Calculated properties

Within r2SCAN+U, AgPdCrO₄ (space group Imma, No. 74) is found to have a volume of the unit cell (28 atoms) of 332.6 Å³.
Within r2SCAN+D3(BJ), TiTe₂S (space group P2₁/m, No. 11) is found to have a volume of the unit cell of 190.3 Å³ and a number of atoms in the cell of 8.
Within PET-MAD-S 1.6 (machine-learned potential), LaPtAuAl₂ (space group P4/nmm, No. 129) is found to have a volume of the unit cell (Z = 2) of 202.3 Å³ and a volume per atom of 20.23 Å³.
AgAsF₄ (space group Cmmm, No. 65) was studied in PET-MAD-S 1.6 (machine-learned potential), where its volume of the unit cell equals 190.9 Å³ and its number of atoms in the cell equals 12.
Within Hartree-Fock, HgAlSbSe (space group R3m, No. 160) is found to have a volume of the unit cell (hexagonal axes, 12 atoms) of 365.5 Å³.
Within SevenNet-0 (machine-learned potential), Ba₃Sr₃As₂PBr₃ (space group Cm, No. 8) is found to have a volume of the unit cell of 850.3 Å³ and a number of formula units Z of 2.
rock salt GeTe was studied in WC, where its volume of the unit cell equals 205.6 Å³ and its number of atoms in the cell equals 8.
arsenopyrite-type RhP₂ was studied in r2SCAN+rVV10, where its volume of the unit cell equals 180.1 Å³ and its number of atoms in the cell equals 12.